Calculated properties

Calculations on Li<sub>2</sub>VO<sub>3</sub> [No. 15] with harmonic phonons (r²SCAN+U, with PBEsol+U's Born charges) yield a S<sub>vib</sub> (298 K, r2SCAN+U) of 88.8 J/(mol K), a lowest phonon frequency at cell-doubling wave vectors (r2SCAN+U, negative if imaginary) of 99 cm^-1, an ω<sub>upper</sub>/ω<sub>lower</sub> of the lowest-lying phonon gap (r2SCAN+U, 1 if none) of 1.04, an ω<sub>max</sub>(Γ) (r2SCAN+U, no LO-TO splitting) of 864 cm^-1, a largest imaginary phonon frequency (r2SCAN+U, reported as negative, 0 if none) of 0 cm^-1 and a softest zone-centre optic mode frequency (r²SCAN+U, negative when imaginary) of 184 cm^-1.
Calculations on Ca<sub>4</sub>Si<sub>9</sub>O<sub>19</sub>F<sub>6</sub> [No. 3] with a learned potential, harmonic, on a structure that the potential relaxed and DFT didn't yield an ω<sub>upper</sub>/ω<sub>lower</sub> of the lowest phonon gap (MLIP, 1 if none) of 1.11, a vibrational zero-point energy calculated with a machine learning force field of 90.5 meV/atom and a vibrational entropy at 298 K from a machine-learning potential of 612 J/(mol K).
With PBEsol, harmonic, at constant volume, we obtain for NaTl3Te4 [I422] (element: Na) a harmonic lattice specific heat at 298 K computed with the PBEsol functional of 196.8 J/(mol K).
Calculations on rock-salt LiBr [Fm-3m] (at 15 GPa) with GGA-PBEsol yield an orientation-averaged linear thermal expansion coefficient α<sub>L</sub>(300 K) of 12.89 ppm/°C, a mean Gruneisen parameter ⟨γ⟩ (300 K) of 1.402, an isobaric heat capacity at 300 K of 43.90 J/(mol K) and an absolute entropy at 298.15 K of 51.82 J/(mol K). Measurements on LiBr (Fm-3m) at ambient pressure find a heat capacity of 11.69 cal/(mol K) (298 K). Measurements on LiBr (NaCl structure, Fm-3m) at ambient pressure find a linear thermal expansion coefficient of 48.9 10⁻⁶/K (300 K, dilatometer). Measurements on LiBr (cubic, Fm-3m) at ambient pressure find a standard entropy of 74.1 J/(mol K) (298 K). Measurements on LiBr (rock salt, Fm-3m) at ambient pressure find a Grüneisen parameter of 1.834 (300 K).
With PET-OMAD-S (machine-learned potential), we obtain for LiAgIn<sub>2</sub>Te<sub>4</sub> [No. 82] an orientation-averaged linear thermal expansion coefficient α<sub>L</sub>(300 K) of 12.38 ppm/°C, a mean Gruneisen parameter ⟨γ⟩ (300 K) of 1.008, an isobaric heat capacity at 300 K of 192.96 J/(mol K) and an absolute entropy at 298.15 K of 349.12 J/(mol K).
Calculations on BaMg<sub>5</sub>Sb<sub>4</sub> [No. 119] (element: Ba) with a learned potential, harmonic, at constant volume, on a structure that the potential relaxed and DFT didn't yield a harmonic heat capacity at 298 K by a learned potential of 235 J/(mol K).
Calculations on LaPt3Si [P4mm] with r²SCAN with the coupling to phonons yield a γ (r2SCAN) of 11.64 mJ/(mol K²). In the lab, LaPt3Si (P4mm) shows a Sommerfeld coefficient of 9 mJ/(mol K²) (specific heat).
Calculations on MgSn<sub>2</sub>F<sub>6</sub> [No. 14] with a learned potential, quasi-harmonic to first order, at constant pressure, on a structure that the potential relaxed and DFT didn't yield a constant-pressure heat capacity at 300 K from a machine-learning potential of 195.3 J/(mol K).